Calculated properties

At the r2SCAN+U level, triclinic NaFe₂F₆ (sodium iron fluoride) in P1, No. 1 shows a cell volume (Z = 1) of 127.2 Å³.